DFT results

## hexagonal LiBH4 in P63mc, hexagonal
HSE06 hybrid DFT results
theoretical E_gap: 8.13 eV

## C13H20ClN3O2 in P-1, triclinic
r²SCAN+rVV10 results
theoretical E_gap: 3.21 eV